- NdCo9Si4 [I4/mcm, #140]: r2SCAN mean atoms-in-molecules (AIM) basin volume for Nd 17.5 Å3, mean atoms-in-molecules (AIM) basin volume for Co 11.6 Å3, mean atoms-in-molecules (AIM) basin volume for Si 12.3 Å3
- Ag2BaSnS4(010)/Ag3PSe4(010) stack: r2SCAN+rVV10 with HSE06 band edges valence band offset Ev(film) − Ev(substrate) 0.42 eV, conduction band offset Ec(film) − Ec(substrate) 0.41 eV